r2SCAN meta-GGA run on CsP2O4N (space group Cm, monoclinic) finished: total spin moment = 0.00 μB per formula unit
r2SCAN+rVV10 run on TaNb2Te4Se2 (space group P3m1, trigonal) finished: net moment = 0.00 μB/formula unit
r2SCAN meta-GGA run on NaSc2FeO6 (space group R-3, rhombohedral) (remark: another spin order may be lower) finished: total spin moment = 3.0 μB per formula unit
DFT (PBE) run on NiPd (space group R-3m, rhombohedral) finished: net magnetic moment per formula unit = 1.00 μB